{"formula": "ZnS", "sg": "P63/mmc", "experiment": "ZnS (phase not stated): density 4 g/cm³; ZnS (sphalerite, F-43m): band gap 3.7 eV (0 K)", "xc": "HSE06", "theoretical minimum direct energy gap [eV]": 2.56, "calculated density [g/cc]": 4.01, "E_compound − E_competing phases [meV/atom]": 170}